DFT results

| compound | symmetry | case | theory | result |
|---|---|---|---|---|
| MgBeSi2As4 | I-4 | -3% biaxial strain in the (001) plane | LAK | electron band mass 0.35 mₑ |
| Ba<sub>2</sub>CN<sub>2</sub>Br<sub>2</sub> | C2/m, #12 | under biaxial strain of -0.5% in the (001) plane | PET-MAD-S 1.6+D3(BJ) (machine-learned potential) | strain energy per atom 0.204 meV atom⁻¹; half-trace of the in-plane stress tensor (compression negative) -0.238 GPa |